Calculated properties

Within r2SCAN, the Cuᵢ defect in Zr₂Al₂O₇ glass (EF = E_VBM, μ_Cu = E(fcc Cu) per atom, average over sites) (remark: the same calculation in HSE06 failed its lab check; a learned potential made the glass) is found to have a formation energy for q = +3 of -2.05 eV, a formation energy for q = +2 of -1.90 eV, a formation energy for q = +1 of -0.53 eV, a formation energy for q = 0 of 3.16 eV and a formation energy for q = -1 of 6.39 eV.
Within HSE06, the Nᵢ defect in Si₃N₄ glass (site-averaged, EF at the VBM, chemical potential referenced to molecular N₂) (remark: this method failed its lab check in oxides; a learned potential made the glass) is found to have a formation energy for q = +1 of 1.08 eV, a formation energy for q = 0 of 1.94 eV, a formation energy for q = -1 of 3.19 eV, a formation energy for q = -2 of 6.04 eV and a formation energy for q = -3 of 8.31 eV.